Calculated properties

wurtzite gallium mononitride, H_i-N_i associate by DFT-HSE06 => total magnetic moment in charge state +2 0 μB, total magnetic moment in charge state +1 1 μB, total magnetic moment in charge state 0 0 μB
β-gallium sesquioxide, S_O-Zn_Ga associate by DFT-HSE06 (remark: S_O–Zn_Ga(+5) can rearrange into a lower defect; S_O–Zn_Ga(+5) has rearranged away from the named sites; S_O–Zn_Ga(+5) may not be converged; the host may rearrange around S_O–Zn_Ga(+5)) => total magnetic moment in charge state +5 0 μB
4H-SiC (space group P63mc), Al on Si's site next to Si on C's site by DFT-HSE06 (remark: Al_Si–Si_C(+5) may not be converged) => total magnetic moment in charge state +5 0 μB